Calculated properties

1. PrRu2B2 [#70]: r²SCAN CIELAB lightness 77, color coordinate a* 2, b* coordinate in CIELAB colour space 3, CIELAB chroma C* 4
2. Zr2MnRh [#123]: r²SCAN saturation magnetisation μ_0M_s 0.34 T, spin polarization at the Fermi level -23 %
3. amorphous Ge19Ga11Te58Se12: r2SCAN+rVV10 (remark: a learned potential made the glass; this method failed its lab check; its conductivities tend to be low) thermal conductivity at 300 K from Allen-Feldman theory 0.131 W/m-K, heat diffusivity at 300 K 0.108 mm²/s
4. Cd2Mg3S2Te3 [#160], +2% (0001) biaxial strain: PET-MAD-S 1.6 (machine-learned potential) strain energy 5.441 meV per atom, average in-plane stress (σxx + σyy)/2 (tensile > 0) 1.443 GPa
5. LaZn2Sn2 [#139]: r²SCAN lanthanum 5d occupation number per atom 2.3, mean energy of the filled lanthanum 5d states measured from the Fermi level -2.72 eV, lanthanum 4f occupation number per atom 0.2, mean energy of the filled lanthanum 4f states measured from the Fermi level -1.31 eV, zinc 3d occupation number per atom 10, mean energy of the filled zinc 3d states measured from the Fermi level -8.00 eV
6. Zr6BiSb [#200]: r²SCAN reflectance at a wavelength of 450 nm 46 %, reflectance at a wavelength of 550 nm 57 %, reflectance at a wavelength of 633 nm 57 %, reflectance at a wavelength of 650 nm 57 %
7. CaAl2P2 [P63/mmc]: r2SCAN+SOC valence-band spin splitting Δv 0.00 meV, coefficient α of the SOC-induced valence-band spin splitting 0.00 eV Å, spin-splitting energy ΔE (CB) 0.00 meV, linear spin-splitting coefficient of the conduction band 0.00 eV Å
8. Ba2Cu6As3 [P-62m]: r²SCAN reflection dip wavelength λ_dip 540 nm, reflectance at the dip minimum 37 %
9. Rh5Cu2 [Immm]: GGA-PBEsol calculated band gap 0.0 eV
10. CsNaCa6Si2As2 [#10]: r²SCAN ρ 2.49 g/cm3, cohesive energy Ec 3.21 eV/atom
11. Li4CaP2 [#166]: r2SCAN shifted to the HSE06 gap zero-frequency electronic refractive index 2.60, electronic part of the relative permittivity (εel) 6.76, real part of the complex refractive index at 589 nm 2.90, birefringence in the long-wavelength limit 0.131, optical anisotropy Δn (589 nm) 0.227, optical absorption edge at 1 μm⁻¹ (direct transitions only) 2.97 eV
12. Pb2SnZnS4 [#6]: LDA (remark: doubtful: it includes the strain energy of another functional's geometry) enthalpy of formation -0.5 eV/atom
13. amorphous Zr42Al30Hf28 oxynitride with 10% N: r2SCAN+rVV10 (remark: a learned potential made the glass) vibrational specific heat (harmonic, T = 500 K) 0.486 J/(g K), vibrational specific heat (harmonic, T = 600 K) 0.505 J/(g K)
14. Cu3NiO(PO4)2 [#14]: r2SCAN+U cell volume per atom 11 Å³/atom
15. RbNaInBr3 [#11]: r2SCAN+rVV10 me* along b 0.62 m_e, me* (4° from a*) 1.1 m_e, electron effective mass along a direction 4° from [001] 2.5 m_e
16. Na2CdGe2S6 [#9]: r²SCAN enthalpy of formation -0.8 eV/atom